Compound, Space group, Functional, Real part ε1 of the complex permittivity for 633 nm light, "Optical dielectric constant (imaginary part, 633 nm)"
Sr-Pt-Zn compound SrPt2Zn9, I4_1/amd, DFT-r2SCAN, -12, 20
strontium ruthenium silicide SrRuSi2, P2_1/m, DFT-r2SCAN, 5.6, 13